First-principles data

compound  theory  remark  refractive index at 633 nm
a-ITZO (In:Sn:Zn = 35:33:32)  r²SCAN with HSE06's shift  a learned potential made the glass  2.102
a-Si-H-O (38 at.% H and 10 at.% O, balance Si, density 1.826 g/cm³)  r²SCAN with HSE06's shift  a learned potential made the glass; this method failed a lab check: refractive index  2.692
a-ZTO (Sn:Zn = 54:46)  r²SCAN with HSE06's shift  a learned potential made the glass  2.079
a-Si0.767C0.233:H (27 at.% H, density 2.148 g/cm³)  r²SCAN with HSE06's shift  a learned potential made the glass; this method failed a lab check: refractive index  3.401
amorphous indium zinc aluminum oxide (In0.72Zn0.17Al0.11O1.415)  r²SCAN with HSE06's shift  a learned potential made the glass  2.081
a-IGTO (Sn:Ga:In = 44:29:27)  r²SCAN with HSE06's shift  a learned potential made the glass  2.060
amorphous Zn58Ga42 oxide  r²SCAN with HSE06's shift  a learned potential made the glass  1.960
amorphous tin zinc germanium oxide (Sn0.53Zn0.4Ge0.07O1.6)  r²SCAN with HSE06's shift  a learned potential made the glass  2.055
amorphous tin gallium silicon hafnium oxide (Sn0.45Ga0.28Si0.2Hf0.07O1.86)  r²SCAN with HSE06's shift  a learned potential made the glass  1.909
amorphous gallium zinc indium aluminum oxide (Ga0.3Zn0.29In0.21Al0.2O1.355)  r²SCAN with HSE06's shift  a learned potential made the glass  1.921
a-SiC0.099 (density 2.411 g/cm³)  r²SCAN with HSE06's shift  a learned potential made the glass; this method failed a lab check: refractive index  4.388
amorphous B64H29N7 at 2.025 g/cm³  r²SCAN with HSE06's shift  a learned potential made the glass; this method failed a lab check: refractive index  2.794